Simulation summary

* orthorhombic NdNiGa₂ (Cmmm, #65): r²SCAN+rVV10 compression modulus 101 GPa
* tetragonal FeCoGa₂ (I4/mmm, #139): DFT-r2SCAN Fe 3d contribution to N(EF) in states per eV per Fe atom 0.41, Co 3d contribution to N(EF) in states per eV per Co atom 0.52, Ga 4s contribution to N(EF) in states per eV per Ga atom 0.008, Ga 4p contribution to N(EF) in states per eV per Ga atom 0.087
* rhombohedral HgCd₄Se₅ (R3m, #160): r²SCAN and r²SCAN+rVV10 ε(0) 12.4
* trigonal Ca₃Mg₂Cu₂As₄ (P3̄m1, #164): DFT-PBEsol shear modulus (VRH average) 43.59 GPa, Hill Young's modulus EH 106.0 GPa, stiffness matrix element C11 141.6 GPa, stiffness matrix element C12 44.03 GPa, stiffness matrix element C13 30.09 GPa
* α-magnesium sesquicarbide, point defect Si_C, at (0.21, 0.88, 0), Wyckoff 4g, synthesis conditions most conducive to this defect: r²SCAN with HSE06 band edges E_form (EF at midgap) 2.85 eV
* orthorhombic Nb₃Rh₂As₂ (Pbam, #55): r²SCAN+rVV10 formation energy from the elements -0.51 eV atom⁻¹
* tetragonal Co₅Ni₄Pt₄ (I4/m, #87): DFT-r2SCAN magnetic moment on the nickel atom 0.88 μB, magnetic moment on the platinum atom 0.35 μB
* monoclinic Ba₂N₂Br (C2/c, #15), -0.8% axial strain in the [100] direction: HISS calculated electronic band gap 0.00 eV